Computed values

Compound  Symmetry  System  experimental value  Method  Remark  Bulk modulus [GPa]
La2AlCd  P4/mmm  -  -  PET-OMat-S (machine-learned potential)  -  46
SrInB2O6  R-3  -  -  MACE-MPA-0 (machine-learned potential)  -  88
PtAs  P63/mmc  -  -  r²SCAN  -  157
zinc-blende GaAs  -  based on the r2SCAN crystal structure  bulk modulus 75.3 GPa (zincblende)  AFQMC, under hydrostatic pressure  in a supercell of 8 atoms, carried to the infinite crystal by the RPA  86
La4IrGe3  Pmm2  -  -  r²SCAN  -  71
MgNi2-type NbZn2  -  -  -  r²SCAN  -  156
monoclinic Fe2Pd6Ag  C2/m  -  -  r²SCAN  -  166
rhombohedral SrMgAg4Ga2  R-3m  -  -  r²SCAN  -  58